r²SCAN + spin-orbit coupling predicts that NaBaCrCl₆ (No. 149) has a magnetocrystalline anisotropy constant of 0.0032 MJ/m³ and a magneto-crystalline anisotropy energy E_MCA of 0.0049 meV per magnetic atom.
HSE06 hybrid DFT predicts that CaLaCuTe3 (Cmcm) has a computed direct band gap of 1.59 eV, a computed band gap in the presence of spin-orbit coupling of 1.06 eV and a computed lowest direct bandgap including spin-orbit interaction of 1.40 eV.
r2SCAN meta-GGA predicts that Mn(BH₄)₂ (No. 142) has a NN B–H separation of 1.22 Å and a NN Mn–H separation of 2.05 Å.
r²SCAN+rVV10 shifted to the HSE06 gap predicts that Cs₃La₂AcS₆ (No. 12) has an index of refraction at 589 nm for light polarized perpendicular to the ab-plane of 2.15, a refractive index n_b at 589 nm of 2.24 and a refractive index at 589 nm for light polarized along a of 2.24.
r2SCAN meta-GGA predicts that Ca₉O₂F₁₄ (No. 147) (300 K) has a median heat-carrier MFP of 20 nm, a median velocity of the phonons responsible for heat conduction of 3.3 km s⁻¹ and a median lifetime of the phonons responsible for heat conduction of 4.4 ps.
HSE06 + spin-orbit coupling gives PbSnTe₂ (No. 160) a σ/τ (undoped, 600 K) of 1.6 ×10¹⁸ per Ω m s and a σ/τ (undoped, 900 K) of 5.0 ×10¹⁸ per Ω m s.
HSE06 hybrid DFT gives monoclinic Ba₂CuSi₂O₇ a magnitude of the largest Cu magnetic moment within atomic spheres of 0.77 μB.
PBE0 gives BaAl4Se7 (Pc) an E_form of -1.3 eV per atom.
r²SCAN+rVV10 predicts that Ca₂Co₄B₄ON (No. 65) has a computed E_gap of 0.0 eV.
r2SCAN meta-GGA gives a-Ni-W-B (38 at.% W and 12 at.% B, balance Ni) (remark: a learned potential made the glass) a harmonic c_V at 500 K of 0.238 kJ/(kg K) and a harmonic c_V at 600 K of 0.241 kJ/(kg K).
r2SCAN meta-GGA gives La₅O₄(SeO₃)₂Cl₃ (No. 12) an electron band mass of 3.20 m_e.
r2SCAN meta-GGA gives LaYIn3 (Cmcm) a stiffness matrix element C11 of 53.5 GPa, a stiffness matrix element C12 of 43.3 GPa, a stiffness matrix element C13 of 51.3 GPa, a stiffness matrix element C22 of 123 GPa, a stiffness matrix element C23 of 31.8 GPa and a stiffness matrix element C33 of 114 GPa.
r²SCAN+rVV10 predicts that CuS₂O₅ (No. 15) has a computed E_gap of 1.3 eV.
r2SCAN meta-GGA predicts that the ScZr₃Ru₄(3 2 1) surface (No. 229) has an E_surf of 2.5 J/m2.
r²SCAN + spin-orbit coupling gives electrons in zinc-blende InAs (F-43m) (remark: The undoped crystal's own electrons and holes change the coefficient by 10 μV/K or more up to 10¹⁸ per cm³ at 600 K and up to 10¹⁸ at 900 K, and the second set's often at heavier doping and lower temperature too. Those values hang on the gap, and on giving electrons and holes the same relaxation time. r2SCAN usually makes a gap too narrow. HSE06 gives these bands a gap of 0.32 eV) a thermopower at 900 K for a doping level of 1e+18 cm⁻³ of -80 μV K⁻¹ and a thermopower at 900 K for a doping level of 1e+19 cm⁻³ of -90 μV K⁻¹.
HSE06 hybrid DFT gives Pr₄O₄S₃ (No. 38) (remark: 4f levels left out) a computed E_gap of 3.3 eV.